With r2SCAN, we obtain for cubic caesium perchlorate(110) (F-43m) an E_surf of 0.11 J/m^2.

Calculations on PtNi3Si4Ge4 (I4/mmm) with MACE-MPA-0 (machine-learned potential) yield a bulk modulus B0 of 132 GPa.

With r²SCAN+rVV10, we obtain for AuBiSrTe3 (P21/m) an average volume per atom of 32.0 Å3/atom.

Calculations on CaSi(PO4)2 (C2/m) with r2SCAN yield a modulus of rigidity (G) of 75.3 GPa, an E of 181 GPa, a ν of 0.20, a ρ of 3.25 g/cm3, a bulk modulus of 88.4 GPa and a universal anisotropy factor AU of 0.89.

With r2SCAN, we obtain for PdTiTeO6 (P-31c) a C11 of 292 GPa, a C12 of 149 GPa, a C13 of 80.5 GPa, a C33 of 155 GPa, a C44 of 56.2 GPa and a C15 of 11.1 GPa.

With r²SCAN with HSE06 band edges, we obtain for interstitial O in Bi2Mg4O9 (P-3c1) (in equilibrium with the phases into which the crystal would decompose) a formation energy at the VBM for charge state 0 of 2.08 eV, a formation energy at the VBM for charge state -1 of 5.39 eV and a formation energy at the VBM for charge state -2 of 8.43 eV.

Calculations on SnCo5Sc12 (Immm) with r2SCAN yield a total spin magnetization with SOC of 0.45 μB per formula unit.

Calculations on KZn(O2)Cl3 (P21/c) with r²SCAN+rVV10 yield an E_hull of 29 meV atom⁻¹, a cohesive energy of 3.03 eV atom⁻¹ and a ρ of 2.28 g/cm3.

Calculations on Cu3Sm2As3 (Pnma) with r2SCAN yield a partial DOS of Sm 5d states at EF per eV and Sm atom of 0.092, a partial DOS of Cu 3d states at EF per eV and Cu atom of 0.023, a partial DOS of As 4s states at EF per eV and As atom of 0.003 and a partial DOS of As 4p states at EF per eV and As atom of 0.051.

Calculations on HgAg2SiTe4 (I-42m) (T/K = 300) with r²SCAN+rVV10 yield a cubic anharmonic force as a percentage of the harmonic force at classical thermal displacements of 24, a Γ_4ph as a percentage of Γ_total for heat-carrying phonons of 38 and a coherences' conductivity κC as a percentage of total lattice thermal conductivity of 23.

Calculations on Ge3S3SeTe2 (P31m) with rVV10 yield a lowest zone-centre optic mode frequency (negative when imaginary) of -63.83 cm⁻¹.

Calculations on FeMnY2Ge2C (Cm) with r2SCAN yield a d ln μ/d ln V of the magnetic moment μ of 1.57 and a bulk modulus of 96.3 GPa.

With r2SCAN, we obtain for Ga2Mn5Si (Cmcm) a modulus of rigidity (G) of 70 GPa and an E of 169 GPa.

With GW (G0W0@r²SCAN), we obtain for Zn(dca)2 (Pnma) a calculated minimum direct band gap of 7.81 eV, a quasiparticle residue at the top of the valence band of 0.80, a Z_CBM of 0.85, a calculated band gap in the presence of spin-orbit coupling of 7.69 eV and a calculated spin-orbit-corrected direct band-gap energy of 7.81 eV.

With r2SCAN, we obtain for CrV2Ta3C (Fd-3m) a calculated band gap of 0.00 eV.

Calculations on Ta3TiMg3N8 (R-3m) with r2SCAN yield a ΔHf of -1.30 eV atom⁻¹.

Calculations on In6La2Sr (P6/mmm) with r2SCAN yield a wavelength of the dip in R(λ) of 450 nm and a reflectivity at the dip wavelength of 46 %.

Calculations on BeGeAsP (Cc) with r²SCAN+rVV10 yield a modulus of rigidity (G) of 65 GPa and an E of 155 GPa.

With r²SCAN+U, we obtain for MnNaRb2O4 (P21/m) a Rb RMS displacement per axis at 298 K of 0.144 Å, a Na RMS displacement per axis at 298 K of 0.121 Å, a Mn RMS displacement per axis at 298 K of 0.102 Å and an O RMS displacement per axis at 298 K of 0.144 Å.

Calculations on Cu2MgF6 (Pnnm) with r²SCAN+U yield a principal component of the electric field gradient at the copper site of -24.4 ×10²¹ V/m², a copper electric field gradient (EFG) asymmetry parameter of 0.03, an absolute value of eQV_zz/h at the copper nucleus of 130 MHz, a highest nuclear quadrupole resonance frequency of copper of 64.9 MHz, a principal component of the electric field gradient at the magnesium site of 1.21 ×10²¹ V/m² and a magnesium electric field gradient (EFG) asymmetry parameter of 0.04.

Calculations on RhBO3 (R-3c) (at 300 K) with r2SCAN yield a cubic anharmonic force as a percentage of the harmonic force at classical thermal displacements of 12, a Γ_4ph as a percentage of Γ_total for heat-carrying phonons of 3 and a coherences' conductivity κC as a percentage of total lattice thermal conductivity of 1.

Calculations on ordered Mg0.5Cd0.5Se (Pna21) with r2SCAN yield a calculated band gap of 2.19 eV.

With r2SCAN, we obtain for NaScSe2O6 (Pnma) a ρ of 3.73 g/cm3.

Calculations on Ca4ZnIn2 (R-3m) with r2SCAN yield a spin polarization at the Fermi level of -35 %.